Ta migration by the vacancy mechanism in TaW (Fd-3m) (path: the easiest) was studied in r²SCAN on a learned potential's paths, where its migration barrier Em equals 1.07 eV.
tetragonal Sc4In3N7 (I4/mmm) (ordered, space group I4/mmm, 38% unlike pairs) was studied in HSE06 hybrid DFT, where its atomic volume equals 11.9 Å³ per atom.
tetragonal Ca2YAg2 (P4/mbm) was studied in r2SCAN meta-GGA, where its color coordinate L* equals 84, its color coordinate a* equals 2, its CIE b* equals 0.00 and its C* (CIELAB color) equals 2.
Within r2SCAN meta-GGA, trigonal Ba3SrSn2O6 (P-3m1) is found to have an energy above the convex hull of 14 meV atom⁻¹, a cohesive energy per atom of 5.09 eV/atom, a density ρ of 5.75 g cm⁻³ and a SOC-corrected formation energy of -2.469 eV/atom.